Computed values

According to DFT-r2SCAN, HfRh₂Ag (No. 123) has a mean Bader basin volume (Hf) of 12.4 Å³, a mean Bader basin volume (Rh) of 17.4 Å³ and a mean Bader basin volume (Ag) of 15.8 Å³. At the DFT (LDA) level, W₃Pt₂Ni (No. 123) shows a volume of 14.0 Å³/atom. At the DFT-HSE06 level, the (101) facet of silver zinc tin sulfide (Ag₂ZnSnS₄) (No. 121) (outermost layer Ag, subsurface S, from the bulk band edges) shows a surface electron affinity of 5.17 eV. At the DFT-r2SCAN level, Sr5Ga5Si (P-6m2) shows a permittivity at 633 nm (ε1) of 0.68 and a permittivity at 633 nm (ε2) of 22. At the r2SCAN+U level, CsRbMnF₆ (No. 216) shows an electron density of states mass of 6.0 m_e, an effective density of conduction states at 300 K of 3.7e+20 per cm³, a distance to the next conduction band of its spin of 0.08 eV, a distance to the conduction bottom of the other spin of 0.69 eV, a hole mass of 10 m_e and a hole density of states mass of 10 m_e. At the DFT-r2SCAN level, TlHf₄Zr₂N₇ (No. 166) shows a calculated band gap of 0.00 eV. At the DFT-r2SCAN level, Li₂SO₄·H₂O (No. 4) shows a mean electron mass of 0.62 m_e. According to DFT-r2SCAN, Y3In3Al2 (Cmcm) has a reflectance (450 nm) of 48 %, a reflectance (550 nm) of 51 %, a reflectance (633 nm) of 52 % and a reflectance (650 nm) of 52 %. According to r2SCAN+rVV10, monoclinic HfZrO₄(001) [ferroelectric hafnia (100)] covered by cubic YRh₂(100) has a shortest distance across of 2.19 Å and an interface dipole of -0.79 eV. At the r2SCAN+D3(BJ)-ATM+SOC level, Rb₂ScInI₂Br₄ (No. 2) shows an energy of mixing from Rb2ScInI6 and Rb2ScInBr6 in the R-3 structure of -6.683 meV/atom. According to DFT-r2SCAN, TaMoCo₅Ni (No. 123) has a density of 11.32 g/cm³, a mean distance to the nearest neighbour of 2.518 Å, a lattice constant a of 3.605 Å, a lattice constant c of 7.115 Å and a mean distance from the Mo site to its 12 nearest neighbours of 2.522 Å. At the DFT-r2SCAN level, Ba₃Ni₂Sn₇ (No. 65) shows an interband ε2 (0.5 eV) of 53, an interband ε2 (0.75 eV) of 41, an interband ε2 (1 eV) of 35, an interband ε2 (1.25 eV) of 24, an interband ε2 (1.5 eV) of 20 and an interband ε2 (2 eV) of 15. According to DFT-r2SCAN, CaIr₂BP (No. 107) has a resistivity from phonons at 300 K (in the basal plane) of 27.16 μΩ cm, a resistivity from phonons at 300 K (along c) of 23.09 μΩ cm, an electron-phonon coupling constant λ of 0.355 and an electrons' mean free path at 300 K of 7.900 nm. According to PBEsol with spin–orbit coupling, Zr2Sb (I4/mmm) has an electron phonon coupling lambda of 0.55, a three lowest branches share of lambda of 35 %, a superconducting temperature of 1.6 K, a superconducting temperature anisotropic of 1.8 K, a superconducting temperature by McMillan's formula of 1.9 K and a superconducting temperature by Allen and Dynes formula of 2.0 K. According to DFT-r2SCAN, CaLu2O4 (Cmcm) (at 600 K) has a cubic forces at classical thermal displacements percent of harmonic of 21, a four phonon percent of heat carrying phonons scattering of 18 and a tunnelling percent of conductivity of 16. At the DFT-r2SCAN level, LaCu₂In (No. 51) shows a field gradient Vzz (La) of -1.90 ×10²¹ V/m², a field gradient's asymmetry (La) of 0.61, a quadrupole coupling size (La) of 9.44 MHz, a highest NQR line (La) of 1.94 MHz, a field gradient Vzz (In) of -5.01 ×10²¹ V/m² and a field gradient's asymmetry (In) of 0.30. At the r2SCAN with HSE06 band edges level, interstitial H in Ta2O5 (Cm) (in the growth that favours it most) (remark: further charges may be stable) shows a formation energy with Fermi level in mid gap of -0.15 eV. At the DFT-r2SCAN level, SrCaAu₄Zn₂ (No. 166) shows a colour CIELAB (L*) of 85, a colour CIELAB (a*) of 2, a colour CIELAB (b*) of 5 and a colour CIELAB (C*) of 5. At the MVS level, Ti₇NbS₈ (No. 187) shows a density of states within about 0.4 eV of the Fermi level of 0.381 states/eV per atom. According to DFT-PBEsol, a Eu substitutional on La (Eu_La) in Ba₂LaNbO₆ (No. 12) (1 in 4) has a net spin moment of the cell of 6 μB and a largest spin moment on one atom of 5.937 μB. According to DFT-HSE06, ErAsTe (No. 62) (remark: 4f levels left out) has a calculated band gap of 0.56 eV. At the HSE06 with spin–orbit coupling level, electrons in the conduction band of RhTaO₄ (No. 109) shows a highest power factor over relaxation time (300 K) of 10 ×10¹⁰ W/(m K² s), a highest power factor over relaxation time (600 K) of 24 ×10¹⁰ W/(m K² s) and a highest power factor over relaxation time (900 K) of 32 ×10¹⁰ W/(m K² s). According to r2SCAN+rVV10, Tl2ReI2Br4 (C2/m) has a distance to the next valence band of its spin of 0.00 eV. According to DFT-r2SCAN, Na₃NpZr₂N₆ (No. 12) has an electron mass (at 19° from c) of 9.8 m_e, an electron mass (at 19° from the normal to the bc plane) of 19 m_e and an electron mass (along b) of 21 m_e.